First-principles data

CaPd2P2 (I4/mmm) | PET-OMAD-S (machine-learned potential) (remark: without LO-TO splitting) | highest Γ-point phonon frequency 451 cm-1
rhombohedral Sb (R-3m), -1% uniaxial strain along [1-100] | MACE-MPA-0 (machine-learned potential) (remark: doubtful: it relaxed to a cell whose proportions differ from the given one's by over 8%) | strain energy 0.437 meV per atom | uniaxial stress (tension positive) -0.432 GPa
NaFeO2 (I-4) | r2SCAN+U | density 3.39 g/cm³ | formation energy ΔEcp relative to the most competing phases 101 meV per atom [observed: NaFeO2 (phase not stated): density 4.05 g/cm³]
W2CSi (P-6m2) | PET-MAD-S 1.6 (machine-learned potential) | stiffness matrix element C44 194.6 GPa | Voigt-Reuss-Hill Poisson ratio ν_VRH 0.275 | aggregate compressional wave velocity VP 5.914 km s⁻¹ | transverse sound velocity vt of the polycrystalline aggregate 3.293 km s⁻¹ | elastic Debye temperature θD 470.4 K
NaTl-type LiZn | PBEsol | B0 49 GPa
GaAs, +4.5% biaxial strain parallel to (001), zero out-of-plane strain | LAK | strain energy 42.85 meV per atom | average in-plane normal stress (+ tensile, − compressive) 5.678 GPa
B5C2 (C2) | r2SCAN | formation energy -0.06 eV atom⁻¹
CeIr5 (F-43m) | PBE | density 17.78 g/cm³ | formation energy ΔEcp relative to the most competing phases 339 meV per atom | energy of cohesion 6.91 eV atom⁻¹ | total density of states (TDOS) at EF 1.64 per eV per atom
BaZn2Sn2 (P4/nmm) | r2SCAN+rVV10 | theoretical energy band gap 0.00 eV
UFeNiSi2 (P4/nmm) | r2SCAN | net spin moment 0.00 μB per atom
Nd3Cu4Sn4 (Immm) | r2SCAN, harmonic | r2SCAN ratio of the top to the bottom of the first phonon gap (1 if gapless) 1 | highest lattice vibrational frequency from the r2SCAN meta-GGA 202 cm-1 | lowest optical phonon frequency ω_opt(Γ) in r2SCAN (< 0 if imaginary) 34 cm-1 | Sn phonon band center from r2SCAN 125 cm-1 | RMS displacement of Sn along one axis at 298 K (r2SCAN) 0.084 Å | RMS displacement of Sn along one axis at 0 K (r2SCAN) 0.037 Å
Rb2CrI4 (P21/c) | r2SCAN+rVV10 | formation energy -1.20 eV atom⁻¹